Calculated properties

r2SCAN+rVV10 with dielectric-dependent hybrid r2SCAN band edges run on tetragonal Ga2AsP(112) [zincblende (110)] grown on tetragonal AlInP2(100) [zincblende (110)], fit 4 (remark: not checked against measurements) finished: band offset VBM(Ga2AsP) − VBM(AlInP2) = 0.51 eV, band offset CBM(Ga2AsP) − CBM(AlInP2) = -0.02 eV
r2SCAN+rVV10 with HSE06 band edges run on Cmc21 BaMgF4(010) on P63/mmc InGaO3(11-20) finished: band offset VBM(BaMgF4) − VBM(InGaO3) = -2.95 eV, band offset CBM(BaMgF4) − CBM(InGaO3) = 3.21 eV
r2SCAN+rVV10 with HSE06 band edges run on tetragonal PZT 50/50 (100) [perovskite (110)] grown on cubic cadmium telluride (110) finished: band offset VBM(Pb2ZrTiO6) − VBM(CdTe) = -1.60 eV
r2SCAN+rVV10 with HSE06 band edges run on cubic Ca3SnO(100) grown on silicon carbide (100) [F-43m] finished: band offset VBM(Ca3SnO) − VBM(SiC) = 1.59 eV, band offset CBM(Ca3SnO) − CBM(SiC) = -0.39 eV
r2SCAN+rVV10 with HSE06 band edges run on hexagonal SrIn2P2(0001) grown on trigonal GST(0001) finished: band offset VBM(SrIn2P2) − VBM(Ge2Sb2Te5) = 0.00 eV, band offset CBM(SrIn2P2) − CBM(Ge2Sb2Te5) = 0.67 eV
r2SCAN+rVV10 with HSE06 band edges run on tetragonal calcium peroxide (001) grown on orthorhombic CsCuO(100) finished: band offset VBM(CaO2) − VBM(CsCuO) = -2.23 eV, band offset CBM(CaO2) − CBM(CsCuO) = 0.695 eV
r2SCAN+rVV10 with HSE06 band edges run on Cmcm BaZnOS(010) on F-43m GaAs(100) finished: band offset VBM(BaZnOS) − VBM(GaAs) = -1.91 eV, band offset CBM(BaZnOS) − CBM(GaAs) = 0.163 eV
r2SCAN+rVV10 with HSE06 band edges run on half-Heusler LiAlSi(110) grown on double perovskite tricalcium tungstate (10-1) finished: band offset VBM(LiAlSi) − VBM(Ca3WO6) = 4.08 eV, band offset CBM(LiAlSi) − CBM(Ca3WO6) = -0.07 eV